DFT results

With r2SCAN+rVV10, we obtain for I-42d AgGaS2(110) on R-3m KHoS2(10-11) a work of separation of 0.62 J m⁻², a minimum atom–atom distance between film and substrate of 2.27 Å and an interfacial dipole of 1.91 eV.

Calculations on BaCdOS [No. 186] with r²SCAN yield a bulk modulus of 56 GPa.

With r2SCAN+rVV10, we obtain for NaNpH2Cl8 [P-1] a calculated direct band gap of 1.09 eV and a calculated fundamental gap including spin–orbit effects of 0.93 eV.

Calculations on RbCdAuS2 [Pcca] with r2SCAN+rVV10 yield an average vibrational frequency of the rubidium atoms of 68 cm⁻¹, an average vibrational frequency of the cadmium atoms of 93 cm⁻¹, an average vibrational frequency of the gold atoms of 69 cm⁻¹ and an average vibrational frequency of the sulfur atoms of 235 cm⁻¹.

With r2SCANh, we obtain for Cu8Ga7SiO16 [No. 12] a calculated Eg of 0.00 eV.

With r2SCAN+DMFT at 600 K with a fixed double counting, we obtain for Co2PtCu2 [No. 123] a share of the density of states projected onto magnetic ions at the poorer gap edge in dynamical mean-field theory (0 if there is no gap or a wide band sets it) of 0.00 %.

Calculations on Cd2Bi2O7 [C2/m] with r²SCAN yield an average of the 6 shortest interatomic distances from the Cd site of 2.321 Å.

Calculations on Fe5Ir3 [Cmmm] with r2SCAN+DMFT at 600 K with a fixed double counting yield a daylight transmittance of a 10 nm film of the metal from dynamical mean-field theory of 16 %, a PM-phase bandgap Eg in the DMFT calculation of optical spectra of 0.0 eV, a ∫σ_DMFT(ω)dω/∫σ_band(ω)dω for ħω below 0.5 eV of 58 %, an optical absorption coefficient α at λ = 5000 nm (DMFT) of 37.7 per μm, a DMFT reflectance at 5000 nm of 88 % and an α_sol (flat surface, DMFT) of 28.5 %.

With r²SCAN, we obtain for Rb3PuNb2O8 [No. 164] a ΔE to next VB (same spin) of 0.14 eV.

Calculations on AgRhGeS4 [No. 74] with r²SCAN yield a pressure shift rate of the highest-frequency vibrational mode of 5.7 cm-1/GPa, a mode Grüneisen parameter of the highest-frequency phonon of 1.34, a lowest mode Grüneisen constant from 50 cm-1 upwards of -0.1 and a K of 96 GPa.

Calculations on Ca4NpN4 [No. 12] with r²SCAN yield an n-type DOS effective mass of 4.7 mₑ, a CB effective density of states at room temperature of 2.6e+20 cm^-3, a ΔE to next CB (same spin) of 0.16 eV, a mh* of 3.3 mₑ, a valence-band density-of-states effective mass of 4.6 mₑ and a 300 K effective density of valence-band states NV of 2.5e+20 cm^-3.

Calculations on Li3CeBi2 [No. 164] (evaluated at temperature T = 600 K) with r²SCAN yield a wavenumber below which modes carry 50% of the heat in a polycrystal with 100 nm grains of 43 cm⁻¹ and a wavenumber below which modes carry 90% of the heat in a polycrystal with 100 nm grains of 74 cm⁻¹.

Calculations on Y2ZrS5 [Pnma] (at 600 K) with r²SCAN yield a median mean free path (MFP) of heat-conducting phonons of 15 nm, a median group velocity vg of the heat carriers of 3.0 km/s and a median τ of heat-carrying phonons of 4.8 ps.

With the study of a defect in HSE06 (in r2SCAN's lattice), we obtain for V on Ti's site in Ca3Ti2O7 [Cmc21] a donor ionisation energy EC − ED calculated with HSE06 of 1.94 eV, a HSE06 defect acceptor level above the VBM of 3.03 eV and a deepest defect energy level above the VBM or below the CBM, whichever is closer (DFT-HSE06) of 1.94 eV.

Calculations on Cu2Ga2Te3S [No. 5] with HSE06 + SOC yield an undoped electrical conductivity over relaxation time along the best-conducting direction at 900 K of 0.0012 ×10¹⁸ per Ω m s, a second-highest principal conductivity over scattering time at 900 K without doping of 0.0011 ×10¹⁸ per Ω m s and an undoped electrical conductivity normalised by relaxation time τ (third principal axis, 900 K) of 0.00089 ×10¹⁸ per Ω m s.

With r2SCAN with HSE06 band edges, we obtain for a Zn monovacancy in Ag2ZnIn2S5 [No. 8] (in the growth limit that most favours this defect) (remark: further charges may be stable) an energy of formation for net charge -1 with the electron chemical potential at the VBM of 1.49 eV and an energy of formation for net charge -2 with the electron chemical potential at the VBM of 2.47 eV.